crystal, symmetry, system, functional, remark, result
Pd3Cu, Pm-3m, -, HSE06, -, "near-Fermi-level density of states (DOS, window half-width ≈ 0.4 eV) 0.635 states/eV per atom"
NbS (niobium(II) sulfide), P-6m2, -, LDA, -, "near-Fermi-level density of states (DOS, window half-width ≈ 0.4 eV) 0.621 states/eV per atom"
La2NiCuGe2, P-6m2, "Lu substituting for La, 1 in 8", HSE06, -, "near-Fermi-level density of states (DOS, window half-width ≈ 0.4 eV) 0.440 states/eV per atom"
TaMoV2GeSi, Pm, -, PBEsol, -, "near-Fermi-level density of states (DOS, window half-width ≈ 0.4 eV) 0.601 states/eV per atom"
Ti8C3N2, C2/m, -, PBEsol, -, "near-Fermi-level density of states (DOS, window half-width ≈ 0.4 eV) 0.464 states/eV per atom; isotropic shear modulus μ (Hill approximation) 119.0 GPa; VRH Young's modulus 293.6 GPa; Hill-averaged Poisson ratio 0.233; longitudinal acoustic velocity (polycrystalline average) 8.399 km/s; polycrystalline transverse sound velocity 4.953 km/s"
Bi2SbTe4, Imma, -, MS-PBEl, -, "near-Fermi-level density of states (DOS, window half-width ≈ 0.4 eV) 0.371 states/eV per atom"
Nb2WVO8, Cmmm, -, LDA, not the ground state, "near-Fermi-level density of states (DOS, window half-width ≈ 0.4 eV) 0.554 states/eV per atom; spin polarization near EF 16.37 %; maximum site-projected spin moment 1.435 μ_B"
Pd3InSn2Sb6, R-3, -, AM05, -, "near-Fermi-level density of states (DOS, window half-width ≈ 0.4 eV) 0.531 states/eV per atom"